* Pt7Ru2 (space group P-31m): PBEsol+DMFT electronic specific-heat coefficient γ 35.811 mJ/(mol K²)
* In2TeMoO8 (space group Cmmm): PBEsol+DMFT electronic specific-heat coefficient γ 13.31 mJ/(mol K²)
* TiAuAl2 (space group P4/mmm): PBEsol+DMFT electronic specific-heat coefficient γ 5.304 mJ/(mol K²)
* Ru2WNbTa2 (space group Cmmm): PBEsol+DMFT electronic specific-heat coefficient γ 10.782 mJ/(mol K²)
* CuSrS2 (space group Cmcm): PBEsol+DMFT electronic specific-heat coefficient γ 1.268 mJ/(mol K²)
* NiCo3Zr4Si4 (space group I-42m), +1.5% equibiaxial strain in (001): PBEsol+DMFT electronic specific-heat coefficient γ 69.18 mJ/(mol K²)
* CoNiZrHf (space group F-43m), keeping the HfZrRuCo lattice: PBEsol+DMFT electronic specific-heat coefficient γ 13.400 mJ/(mol K²)
* BaSrRu2O6 (space group Imm2), +1.5% uniaxial strain along [001]: PBEsol+DMFT electronic specific-heat coefficient γ 72.55 mJ/(mol K²)
* MoTaAsP (space group Imm2): PBEsol+DMFT electronic specific-heat coefficient γ 3.644 mJ/(mol K²)
* Sn4RhIr (space group P4/mmm): PBEsol+DMFT electronic specific-heat coefficient γ 5.112 mJ/(mol K²)
* AlNi2Pd (space group P4/mmm): PBEsol+DMFT electronic specific-heat coefficient γ 22.424 mJ/(mol K²)
* Ru2O2IBr3 (space group P1): PBEsol+DMFT electronic specific-heat coefficient γ 9.920 mJ/(mol K²)
* Sn2VNb4 (space group R-3m), (10-11) face, 8.0 Å thick: PBEsol+DMFT electronic specific-heat coefficient γ 25.368 mJ/(mol K²)
* Pd3CoHf8 (space group P4/mmm): PBEsol+DMFT electronic specific-heat coefficient γ 30.83 mJ/(mol K²)
* Co2MgCaSi2 (space group P-3m1), at 9 gigapascals: PBEsol+DMFT electronic specific-heat coefficient γ 16.848 mJ/(mol K²)
* CrIr3 (space group Pmmn), (001) surface, 9.3 Å film: PBEsol+DMFT electronic specific-heat coefficient γ 18.040 mJ/(mol K²)